First-principles data

compound & space group & system & method & remark & result & measured \\
\hline
K2Pu2HfTe6 & C2/m & - & r2SCAN+rVV10 & - & size of the Hf NMR quadrupolar coupling CQ 279 MHz; maximum hafnium nuclear quadrupole resonance (NQR) frequency 53.6 MHz & - \\
Ca2Cu(SeO2Cl)2(SeO3)2 & P-1 & - & r2SCAN+U & - & average copper spin moment with its induced spin polarisation included 1 Bohr magnetons & - \\
BeAg2SnTe3Se & P1 & - & GGA-PBEsol & without LO-TO splitting & highest Γ-point phonon frequency 468 cm-1 & - \\
Sc2ZrAu3 & P2/m & - & r²SCAN & - & EFG Vzz (Sc) -1.12 ×10²¹ V/m²; (Vxx − Vyy)/Vzz at the Sc site 0.06; size of the Sc NMR quadrupolar coupling CQ 5.98 MHz; maximum scandium nuclear quadrupole resonance (NQR) frequency 1.28 MHz; EFG Vzz (Zr) -3.03 ×10²¹ V/m²; (Vxx − Vyy)/Vzz at the Zr site 0.36 & - \\
MgCd₂O₃ & Cmc2₁ & - & HSE & - & calculated min. direct gap 2.26 eV; volumetric mass density 5.63 g/cc; formation energy with respect to competing phases 39 meV per atom & - \\
SrCoIrO6 & P312 & - & r2SCAN+U & - & normalized volume derivative of the magnetic moment, (V/M)(dM/dV) 0.67; bulk modulus under hydrostatic loading 98.4 GPa & - \\
mackinawite (iron monosulfide) & P4/nmm & calculated at 600 K & r2SCAN+rVV10 & - & median speed of heat-carrying phonons along the lowest-κ direction 1.4 km s⁻¹; median phonon lifetime (heat-carrying modes, minimum-κ direction) 20 ps & - \\
Sc₂MnSi₂ & C2/m & - & r²SCAN & - & elastic constant C11 174 GPa; elastic constant C12 62.0 GPa; elastic constant C13 48.1 GPa; elastic constant C22 194 GPa; elastic constant C23 54.8 GPa; elastic constant C33 211 GPa & - \\
Cu2CdSiTe3S & Cm & - & HSE & - & mean bond length at the S site for 4-fold coordination 2.363 Å; mean bond length at the Te site for 4-fold coordination 2.645 Å & - \\
LiYF₄(112) with a Cu(111) overlayer & - & - & r2SCAN+rVV10 & - & interfacial distance 2.14 Å & - \\
Y2Mn2O7 & Fd-3m & - & Meep, on r2SCAN with the gap of HSE06 & - & extinction ratio of the wire-grid polariser at a wavelength of 193 nm 17.9 dB; wire grid polarizer transmission (193 nm) 29 % & - \\
LaPd₄Bi₄ & I4/m & - & r2SCAN+rVV10 & - & bare plasma frequency ωpl 3.18 eV; Fermi-surface rms average of vF 4.33 ×10⁵ m/s; ρλ 23.3 ×10⁻¹⁶ Ω m²; minimum plasma frequency 2.73 eV; highest plasma frequency ωp in any direction 3.94 eV; ρλ along the most favorable axis 17.3 ×10⁻¹⁶ Ω m² & - \\
Pt₂PdMn₃ & P3m1 & - & PBEsol+DMFT & not the ground state & long-time d-shell moment in the paramagnet (maximum over sites) 3.913 Bohr magnetons; largest equal-time local magnetic moment of any d shell 4.013 Bohr magnetons & - \\
YMgGe & I4/mmm & - & r²SCAN & - & colour parameter L* 71; a* value -2; color parameter b* 0.00; CIELAB chroma C* 2 & - \\
BaPt₂Ge & P6₃/mmc & - & r²SCAN & - & average volume per atom 23.6 Å³ per atom & - \\
antiperovskite La₃SnC & - & - & r²SCAN & metallic, and in good metals electrons carry most of the heat & carrier thermal conductivity LσT at 300 K calculated with PBEsol 6.1 W/mK; B/G 1.50; longitudinal wave velocity 4.41 km s⁻¹; speed of sound (transverse waves) 2.62 km s⁻¹; average sound velocity 2.90 km s⁻¹; θD 283 K; κL,min 0.58 W/mK & - \\
(111)-oriented TaFeRu₂ surface & Fm-3m & a half layer of Fe termination above Ru & r²SCAN & - & specific surface energy 3.12 J m-2 & - \\
La₃GeSb & Cmcm & - & r2SCAN+rVV10 & - & EFG Vzz (Ge) 5.33 ×10²¹ V/m²; (Vxx − Vyy)/Vzz at the Ge site 0.05; size of the Ge NMR quadrupolar coupling CQ 25.3 MHz; maximum germanium nuclear quadrupole resonance (NQR) frequency 4.21 MHz; EFG Vzz (Sb) -7.84 ×10²¹ V/m²; (Vxx − Vyy)/Vzz at the Sb site 0.52 & - \\
ordered K₀.₇₅Li₀.₂₅Si & Pnma & calculated at 300 K & r²SCAN & - & grain-interior phonon thermal conductivity parallel to a at 100 nm grain size 0.53 W/mK; κL along b in a single 100 nm grain 0.55 W/mK; grain-interior phonon thermal conductivity parallel to c at 100 nm grain size 0.48 W/mK & - \\
Co₃Ni & I4/mmm & - & r²SCAN & - & density of states N(E) averaged over approximately EF ± 0.2 eV 0.743 states/eV per atom; electron spin polarization in an energy window around EF -66.92 %; largest atomic spin magnetic moment 2.015 Bohr magnetons & - \\
RhPt5 & Cmmm & on the lattice of RhRu5 & PET-OMat-S (machine-learned potential) & - & Hill shear modulus 101.6 GPa; Young's modulus E in the Hill approximation 281.3 GPa; ν_VRH 0.385; speed of sound (longitudinal, polycrystalline) 5.012 km s⁻¹; transverse sound velocity vt of the polycrystalline aggregate 2.170 km s⁻¹; Debye temperature derived from elastic moduli 304.0 K & - \\
Hf8MoPt2 & C2/m & - & r²SCAN & - & average net Bader charge per Hf atom 0.95 e; average net Bader charge per Mo atom -2.08 e; average net Bader charge per Pt atom -2.75 e & - \\
Sr4ZnFe3O12 & Im-3m & - & r²SCAN & - & Curie point Tc 427 K; mean-field estimate of the ordering temperature 626 K; TCW 626 K; magnon bandwidth W 177 meV & - \\
hcp Dy & P63/mmc & - & optB88-vdW & - & compression modulus 43 GPa & bulk modulus = 38.4 GPa (measurement temperature between 1 and 300 K) \\
Sr₃In₄Ga₂ & C2/m & - & r²SCAN & - & average net Bader charge per Sr atom 1.34 e; average net Bader charge per In atom -0.69 e; average net Bader charge per Ga atom -0.63 e & - \\
Mg₄PtSi₂ & R-3m & - & r²SCAN & - & unscreened Drude plasma energy 4.55 eV; minimum Drude plasma frequency over polarization directions 3.96 eV; lowest plasmon energy 13.55 eV; solar-weighted absorptance of an optically thick sample 49 %; luminous transmittance T_lum for a 10 nm thin film 30 %; spectral width of the indefinite-permittivity range 0.00 eV & - \\
La₂Rh₃Si₅ & Ibam & - & r²SCAN & - & volume-normalized absorption cross section of a small nanosphere in water (400–700 nm) 15 μm²/μm³; volume-normalized absorption cross section of a small nanosphere in water (700–1350 nm) 7.2 μm²/μm³ & - \\
LiPb₂SbSe₄ & Imma & - & r2SCAN+rVV10 & - & solar-weighted absorptance of an optically thick sample 48 %; luminous transmittance T_lum for a 10 nm thin film 16 %; spectral width of the indefinite-permittivity range 0.00 eV; mean interband ε″ (800–2500 nm) 11 & - \\
a-Si₀.₆₇B₀.₃₃O₀.₉₅₆N₀.₅₈₆ & - & - & r2SCAN+rVV10 & a learned potential made the glass & longitudinal acoustic (LA) sound velocity vLA 7.54 km s⁻¹; transverse sound speed cT 4.36 km s⁻¹ & - \\
Ba(AsF₆)F & P-1 & oxygen substituting for fluorine, 2i Wyckoff site with reduced coordinates (0.13, 0.18, 0.58) & r2SCAN with HSE06 band edges & - & 0–0 transition energy for electron capture starting from charge state 0 3.73 eV; lattice relaxation energy for electron capture by the 0 charge state 2.21 eV; avg. phonon energy (e⁻ capture at q = 0) 52 meV; lower bound on the Huang–Rhys factor S for electron capture in charge state 0 42.6; classical barrier for nonradiative electron capture in the 0 charge state 0.26 eV; luminescence band maximum for radiative capture of an electron by the defect with charge 0 1.52 eV & - \\
Fe₂TcCl₈ & C2/m & - & r2SCAN+U+rVV10 & - & shortest Fe–Cl bond length 2.18 Å; shortest Tc–Cl bond length 2.37 Å & - \\
L12 Pd₃Pt & Pm-3m & - & r²SCAN & - & EFG Vzz (Pd) -1.29 ×10²¹ V/m²; (Vxx − Vyy)/Vzz at the Pd site 0.00; size of the Pd NMR quadrupolar coupling CQ 20.6 MHz; maximum palladium nuclear quadrupole resonance (NQR) frequency 6.18 MHz; EFG Vzz (Pt) 0.00 ×10²¹ V/m² & - \\